{"compound": "monoclinic hafnium(IV) oxide", "space_group": "P21/c", "system": "indium-for-hafnium substitution next to a calcium-for-hafnium substitution", "method": "hybrid DFT (HSE06)", "remark": "the host may rearrange around Ca_Hf–In_Hf(0); the host may rearrange around Ca_Hf(0); the host may rearrange around In_Hf(+1)", "binding energy (positive if they attract) (Fermi level at the host's own trapped hole's level) [eV]": 0.67}